## monoclinic Pb₄(BO₃)₂(SO₄) in P2₁/c
optB86b-vdW results
a: 6.937 Å
lattice parameter b: 15.941 Å
lattice parameter c: 9.611 Å
beta: 110.17 deg